BInIrNi$_2$ in #123 | DFT-HSE06 | unit cell volume (5 atoms): 62.71 Å³
Ge$_2$KTe$_3$Tl in #198 | r2SCAN+rVV10 | conventional cell volume: 915.3 Å³ | number of atoms in the cell: 28